First-principles data

When cubic Hf<sub>2</sub>MnIr in Fm-3m is calculated with DFT (r2SCAN), the unit cell volume is 263.5 Å³ and the number of formula units Z is 4.
When Ba2AgAs in Fm-3m is calculated with MACE-MPA-0 (machine-learned potential), the unit-cell volume (16 atoms) is 543.6 Å³.
We ran rMS-RPBEl on tetragonal MgSc<sub>4</sub>Zr in P4/mmm and found that its volume of the unit cell (6 atoms) is 148.2 Å³.
We ran DFT (PBE) on monoclinic TaNb<sub>5</sub>C<sub>5</sub> in Cm and found that its volume of the conventional unit cell is 269.0 Å³, its number of atoms in the cell is 22 and its volume per atom is 12.23 Å³.
When tetragonal SrTiNiAs<sub>2</sub> in I-4m2 is calculated with DFT (PBEsol), the volume of the unit cell is 195.4 Å³ and the number of atoms in the cell is 10.
We ran r²SCAN+rVV10 on monoclinic Bi<sub>2</sub>AlSe<sub>4</sub>Br in C2/m and found that its volume of the unit cell (Z = 2) is 417.0 Å³.
When orthorhombic Hf<sub>2</sub>N<sub>2</sub>Te in Immm is calculated with MACE-MPA-0 (machine-learned potential), the cell volume is 189.0 Å³ and the number of atoms in the cell is 10.
When hexagonal Nb<sub>5</sub>AlC<sub>2</sub> in P-6m2 is calculated with DFT (PBEsol), the unit cell volume is 116.9 Å³ and the number of atoms in the cell is 8.
We ran DFT (r2SCAN) on monoclinic Y<sub>4</sub>GaO<sub>6</sub>(AsO<sub>4</sub>) in Cc and found that its conventional cell volume is 912.6 Å³ and its number of atoms in the cell is 64.
We ran r²SCAN+rVV10 on rhombohedral ordered Mg<sub>0.625</sub>Zn<sub>0.375</sub>Se<sub>2</sub> in R-3 and found that its conventional cell volume (hexagonal axes) is 1557 Å³ and its number of atoms in the cell is 72.
When orthorhombic Sc<sub>5</sub>CoBi<sub>2</sub> in Pbam is calculated with DFT (r2SCAN), the conventional cell volume is 366.9 Å³ and the number of formula units Z is 2.
We ran DFT (r2SCAN) on RbNbSBr4 in C2 and found that its unit cell volume is 460.2 Å³, its number of atoms in the cell is 14 and its volume per atom is 32.87 Å³.
When monoclinic Cd<sub>2</sub>BN<sub>2</sub>Cl in C2/c is calculated with DFT (PBEsol), the cell volume is 414.0 Å³ and the number of formula units Z is 4.
When ScB2N3 in C2/m is calculated with rVV10, the volume of the unit cell is 219.5 Å³ and the number of formula units Z is 4.
We ran DFT (PBEsol) on orthorhombic ZrPtSi in Pnma and found that its unit cell volume (12 atoms) is 192.8 Å³.
When tetragonal CsZn4BiAs2 in P4/mmm, no. 123 is calculated with DFT (LDA), the cell volume V (8 atoms) is 188.5 Å³.
When rhombohedral Sr<sub>3</sub>Cr<sub>2</sub>C<sub>8</sub> in R-3m is calculated with DFT (r2SCAN), the volume of the unit cell (hexagonal axes) is 576.4 Å³, the number of formula units Z is 3 and the volume per atom is 14.78 Å³.
We ran PBE+D3 on RbCaInP2 in P-4m2 and found that its cell volume is 167.7 Å³ and its number of atoms in the cell is 5.
When rhombohedral Zr<sub>3</sub>Ni<sub>8</sub>Cu in R3m is calculated with DFT (r2SCAN), the unit cell volume (hexagonal axes) is 470.9 Å³, the number of formula units Z is 3 and the volume per atom is 13.08 Å³.
When Pt2H in R3m is calculated with r²SCAN+rVV10, the unit cell volume (hexagonal axes, 9 atoms) is 103.5 Å³.
When orthorhombic GaOBr in Pmmn is calculated with r²SCAN+D3(BJ), the unit cell volume is 105.6 Å³ and the number of formula units Z is 2.
We ran r²SCAN+rVV10 on rhombohedral HfHgS<sub>2</sub> in R-3m and found that its unit cell volume (hexagonal axes) is 293.3 Å³, its number of formula units Z is 3 and its volume per atom is 24.44 Å³.
When triclinic HfTe<sub>4</sub>Cl<sub>6</sub> in P-1 is calculated with r²SCAN+D4, the cell volume V (11 atoms) is 343.9 Å³ and the volume per atom is 31.26 Å³.
When orthorhombic MoAl<sub>3</sub> in Fmmm is calculated with DFT (PBEsol), the unit-cell volume (Z = 4) is 237.6 Å³.